YTaBi2O8 (space group Imm2, #44) by r2SCAN -> atomic volume 14 Å^3/atom
MgPdNiIn (space group F-43m, #216) by HSEsol -> atomic volume 15 Å^3/atom
SrZnGa (space group P6_3/mmc, #194) by HSE06 (remark: doubtful: it relaxed to a cell whose proportions differ from the given one's by over 8%) -> atomic volume 25 Å^3/atom
NaTbSe2 (space group R-3m, #166) by r2SCAN+rVV10 -> atomic volume 25 Å^3/atom
ordered Si0.4Ge0.6 (space group R-3m, #166) by r2SCAN -> atomic volume 22 Å^3/atom
ordered MnAl0.5In1.5 (space group Fmmm, #69) by PBEsol -> atomic volume 19 Å^3/atom
YZr2Si2 (space group P4/mbm, #127) by r2SCAN -> atomic volume 20 Å^3/atom
La2Pd3AuAs4 (space group P-4m2, #115) by r2SCAN -> atomic volume 20 Å^3/atom
Ta3NbRu6 (space group Amm2) by r2SCAN -> atomic volume 16 Å^3/atom
Mn2CrO6 (space group P4_2/mnm, #136) by r2SCAN+U -> atomic volume 9 Å^3/atom
SnPtS4 (space group Imma, #74) by PBEsol -> atomic volume 22 Å^3/atom
C16H12CoN6S2 (space group C2/c) by r2SCAN+rVV10 -> atomic volume 11 Å^3/atom